DFT results

Cu₂F₇NaSr (C2/c) by a study of an altermagnet's splitting in HSE06 (with r2SCAN's k-mesh correction) (remark: from a coarse k-mesh) → mean altermagnetic spin-splitting energy calculated with the HSE06 hybrid functional 0.047 eV
O3-NaO₂Rh (R-3m), -3% biaxial strain in the (0001) plane by PET-OMat-S (machine-learned potential) → strain-induced change in total energy 18.80 meV per atom, average in-plane stress (tensile positive) -9.380 GPa
Cd₇LiO₃₂PdRh₁₅ (R3m) by r²SCAN → E_f -1.06 eV atom⁻¹
Hg₂₄Pb₁₇Se₁₁ (Cm) by r²SCAN → net magnetic moment μ 0.00 μ_B/atom
B₃Ba₄N₆Rb (Im-3m) by r²SCAN → density 4.62 g/cc, E_hull (compound itself excluded from the hull) 24 meV per atom, E_coh 5.11 eV atom⁻¹
NbP₂Ta (P-6m2) by r²SCAN → Debye temperature from elastic constants 497.8 K
HfO₄Si (I4₁/amd) by WC → hole effective mass (harmonic mean over directions) 2.215 m_0
AgBaGe₃ (I4mm) by r²SCAN → E_f -0.34 eV atom⁻¹
AsNbSi (P4/nmm), -3.6% biaxial strain in the (001) plane, other dimensions held by DFT-LDA → near-Fermi-level density of states (DOS, window half-width ≈ 0.2 eV) 0.176 states/eV per atom
BiNaTl₂ (Fm-3m) by r²SCAN → density 8.76 g/cc, E_hull (compound itself excluded from the hull) 13 meV per atom, E_coh 2.07 eV atom⁻¹, density of states at the Fermi level 0.06 per eV per atom
Nb2AsC MAX phase (P63/mmc) by GGA-PBEsol → electrical resistivity at 300 K 17.6 uOhm cm; vs observed: resistivity 130 μΩ cm (211 MAX phase, 300 K)
Ba₂F₂O₃Zr (I-4m2) by r2SCAN+rVV10 → lowest optical phonon frequency 81 cm-1, highest optical phonon frequency for q → 0 including the nonanalytic term 703 cm-1